DFT results

Formula & Space group & Method & Remark & Total spin moment per formula unit [μB] \\
\hline
CoScZrO$_5$ & P2$_1$/c, no. 14 & r2SCAN+U & - & 0.00 \\
NiMnS2 & P63mc & r²SCAN & - & 3.0 \\
TiNiAs & Pnma, no. 62 & r²SCAN & - & 0.00 \\
bismuth telluroiodide & P3m1, no. 156 & rev-vdW-DF2 & - & 0.00 \\
CaZnGeH & P4/nmm & r²SCAN & - & 0.00 \\
Rb$_2$MnBrCl$_4$ & P4/mmm, no. 123 & r2SCAN+U+rVV10 & - & 0.00 \\
Na$_2$OsCl$_6$ & R-3, no. 148 & optPBE-vdW & other calculations of this phase find no net moment & 2.00 \\
Mg$_4$MnNb$_3$N$_8$ & R-3m, no. 166 & r²SCAN & - & 4.23 \\
CdZn2O3 & Cc & r²SCAN & - & 0.00 \\
YBe$_3$As$_3$ & R-3, no. 148 & r²SCAN & - & 0.00 \\
A-site-ordered perovskite YCr$_4$Cu$_3$O$_{12}$ & - & rMS-RPBEl & doubtful; other calculations of this phase find no net moment & 6.03 \\
MnRh & Pm-3m, no. 221 & MS-PBEl & not the ground state & 0.00 \\